| formula | space group | theory | result |
|---|---|---|---|
| Y3SbO3 | C2/m | DFT-r2SCAN | average phonon frequency of the Y atoms 168 cm^-1; average phonon frequency of the Sb atoms 108 cm^-1; average phonon frequency of the O atoms 380 cm^-1 |
| YbCdSn | P-62m | DFT-r2SCAN | average phonon wavenumber 91 cm^-1; Debye temperature from the mean lattice vibrational frequency 174 K; largest phonon DOS gap 0 cm^-1; zero-point energy 16.9 meV per atom; isochoric specific heat capacity (298 K) 0.182 kJ/(kg K) |
| AgMgNiF6 | C2/c | r2SCAN+U | average phonon frequency of the Ag atoms 144 cm^-1; average phonon frequency of the Mg atoms 341 cm^-1; average phonon frequency of the Ni atoms 242 cm^-1; average phonon frequency of the F atoms 292 cm^-1 |
| RbSnIO6 | P6322 | DFT-r2SCAN | average phonon frequency of the Rb atoms 80 cm^-1; average phonon frequency of the Sn atoms 204 cm^-1; average phonon frequency of the I atoms 270 cm^-1; average phonon frequency of the O atoms 462 cm^-1 |
| indium oxide chloride | Pmmn | r2SCAN+rVV10 | average phonon frequency of the In atoms 165 cm^-1; average phonon frequency of the O atoms 435 cm^-1; average phonon frequency of the Cl atoms 177 cm^-1 |
| Fe9O10 (iron oxide) | P-1 | r2SCAN+U | average phonon frequency of the Fe atoms 206 cm^-1; average phonon frequency of the O atoms 388 cm^-1 |
| CaAg2MgF6 (calcium silver magnesium fluoride) | P21/c | DFT-r2SCAN | average phonon frequency of the Ag atoms 80 cm^-1; average phonon frequency of the Ca atoms 242 cm^-1; average phonon frequency of the Mg atoms 345 cm^-1; average phonon frequency of the F atoms 251 cm^-1 |
| ZnCrN2 (zinc chromium nitride) | Pna21 | DFT-r2SCAN | average phonon frequency of the Zn atoms 170 cm^-1; average phonon frequency of the Cr atoms 298 cm^-1; average phonon frequency of the N atoms 512 cm^-1 |
| BaAlGeF | P4/nmm | DFT-r2SCAN | average phonon wavenumber 179 cm^-1; Debye temperature from the mean lattice vibrational frequency 343 K; largest phonon DOS gap 12 cm^-1; zero-point energy 33.2 meV per atom; isochoric specific heat capacity (298 K) 0.363 kJ/(kg K) |
| PdSnS (palladium tin sulfide) | P213 | DFT-r2SCAN | average phonon frequency of the Pd atoms 156 cm^-1; average phonon frequency of the Sn atoms 132 cm^-1; average phonon frequency of the S atoms 253 cm^-1 |
| MgRh2SnO6 (magnesium rhodium tin oxide) | R3 | DFT-r2SCAN | average phonon frequency of the Mg atoms 322 cm^-1; average phonon frequency of the Rh atoms 250 cm^-1; average phonon frequency of the Sn atoms 206 cm^-1; average phonon frequency of the O atoms 489 cm^-1 |
| RbInTe2 (rubidium indium telluride) | I4/mcm | r2SCAN+rVV10 | average phonon frequency of the Rb atoms 73 cm^-1; average phonon frequency of the In atoms 114 cm^-1; average phonon frequency of the Te atoms 93 cm^-1 |
| NiPtGeO6 | P-31c | r2SCAN+U | average phonon frequency of the Ni atoms 202 cm^-1; average phonon frequency of the Pt atoms 205 cm^-1; average phonon frequency of the Ge atoms 240 cm^-1; average phonon frequency of the O atoms 478 cm^-1 |
| half-Heusler hafnium nickel stannide | F-43m | DFT-r2SCAN | average phonon frequency of the Hf atoms 126 cm^-1; average phonon frequency of the Ni atoms 211 cm^-1; average phonon frequency of the Sn atoms 154 cm^-1 |
| TiP2Se6 | R3 | r2SCAN+rVV10 | average phonon frequency of the Ti atoms 229 cm^-1; average phonon frequency of the P atoms 375 cm^-1; average phonon frequency of the Se atoms 137 cm^-1 |
| ZrTa2N (zirconium tantalum nitride) | P4/nmm | DFT-r2SCAN | average phonon frequency of the Zr atoms 185 cm^-1; average phonon frequency of the Ta atoms 134 cm^-1; average phonon frequency of the N atoms 478 cm^-1 |
| ordered Mg0.75Cd0.25S | P-43m | DFT-r2SCAN | average phonon frequency of the Mg atoms 259 cm^-1; average phonon frequency of the Cd atoms 100 cm^-1; average phonon frequency of the S atoms 241 cm^-1 |
| samarium(III) phosphate | P21/c | DFT-r2SCAN | average phonon frequency of the Sm atoms 136 cm^-1; average phonon frequency of the P atoms 651 cm^-1; average phonon frequency of the O atoms 512 cm^-1 |
| BaCa3Ge2 | Pmc21 | DFT-r2SCAN | average phonon frequency of the Ba atoms 76 cm^-1; average phonon frequency of the Ca atoms 149 cm^-1; average phonon frequency of the Ge atoms 115 cm^-1 |
| YAgCr2O8 (yttrium silver chromium oxide) | I-4 | DFT-r2SCAN | average phonon frequency of the Ag atoms 88 cm^-1; average phonon frequency of the Y atoms 153 cm^-1; average phonon frequency of the Cr atoms 434 cm^-1; average phonon frequency of the O atoms 435 cm^-1 |
| scandium dihydrogen phosphate | R3c | DFT-r2SCAN | average phonon frequency of the Sc atoms 302 cm^-1; average phonon frequency of the H atoms 1649 cm^-1; average phonon frequency of the P atoms 641 cm^-1; average phonon frequency of the O atoms 493 cm^-1 |
| Sc5SiS4 | I4/m | DFT-r2SCAN | average phonon frequency of the Sc atoms 189 cm^-1; average phonon frequency of the Si atoms 329 cm^-1; average phonon frequency of the S atoms 258 cm^-1 |
| ordered Bi2Te1.5Se1.5 | R3m | r2SCAN+rVV10 | average phonon frequency of the Bi atoms 72 cm^-1; average phonon frequency of the Te atoms 98 cm^-1; average phonon frequency of the Se atoms 114 cm^-1 |
| strontium nitride hydride | R-3m | DFT-r2SCAN | average phonon frequency of the Sr atoms 130 cm^-1; average phonon frequency of the N atoms 329 cm^-1; average phonon frequency of the H atoms 612 cm^-1 |